Computed values

Calculations on Bi3Mn2O7 in P21 with r²SCAN+U yield a mean Bader effective charge Q<sub>B</sub> of Bi of 1.88 e, a mean Bader effective charge Q<sub>B</sub> of Mn of 1.64 e and a mean Bader effective charge Q<sub>B</sub> of O of -1.28 e.
With r²SCAN+rVV10 with HSE06 band edges, we obtain for a Eu atom occupying a Sn lattice site (Eu<sub>Sn</sub>) in trigonal Cs<sub>2</sub>Sn(NH<sub>2</sub>)<sub>6</sub> in No. 147 (remark: further charges may be stable) a no-phonon line energy for electron trapping by the defect in charge state 0 of 2.63 eV, a relaxation energy for electron capture in charge state 0 of 0.45 eV, a mean energy of the phonons coupled to electron capture by a center of charge 0 of 57 meV, a classical activation energy for non-radiative electron capture by a centre of charge 0 of 2.67 eV, an emission maximum assuming radiative electron capture by a center of charge 0 of 2.18 eV and a luminescence band width at 300 K for capture of an electron by the defect with charge 0 of 0.42 eV.
With r2SCAN meta-GGA, we obtain for rhombohedral YMg<sub>2</sub>Cr<sub>3</sub>S<sub>8</sub> in No. 166 an electric field gradient V<sub>zz</sub> at Y of -4.32 ×10²¹ V/m², an EFG asymmetry (Y) of 0.00, an electric field gradient V<sub>zz</sub> at Mg of -0.24 ×10²¹ V/m², an EFG asymmetry (Mg) of 0.00, a magnitude of C<sub>Q</sub>(Mg) of 1.14 MHz and a highest nuclear quadrupole resonance frequency of magnesium of 0.342 MHz.
Calculations on orthorhombic Tl<sub>2</sub>CuMnBr<sub>5</sub> in No. 36 with HSE06 hybrid DFT yield a computed direct gap E<sub>g</sub>^dir of 3.36 eV and a computed SOC-corrected band gap of 2.60 eV.
With r2SCAN meta-GGA, we obtain for a (11-21)-oriented hexagonal RbAu<sub>5</sub> surface in No. 191 (terminated by Au over RbAu<sub>4</sub> and, on the other side, terminated by RbAu<sub>4</sub> over Au) a γ<sub>avg</sub> of 0.67 J m⁻² and a mean direction-averaged surface stress (tensile positive) of 1.2 N/m.
Calculations on Rb3TaSe2Po2 in Fmm2 with r²SCAN+D3(BJ)-ATM yield a computed electronic band gap of 1.73 eV.
Calculations on orthorhombic CuNiRhS<sub>4</sub> in No. 74 with r2SCAN meta-GGA yield a Cu 3d orbital occupancy per atom of 9.6, an E<sub>F</sub>-referenced center of mass of the occupied Cu 3d partial DOS of -2.56 eV, a Ni 3d orbital occupancy per atom of 8.5, an E<sub>F</sub>-referenced center of mass of the occupied Ni 3d partial DOS of -3.00 eV, a Rh 4d orbital occupancy per atom of 7.8 and an E<sub>F</sub>-referenced center of mass of the occupied Rh 4d partial DOS of -2.93 eV.
With r2SCAN meta-GGA, we obtain for Co4Ni in Immm a volume of 10.7 Å^3/atom.